[r2SCAN+rVV10] Li2HgSnSe4 (space group I-42m): formation enthalpy = -0.79 eV per atom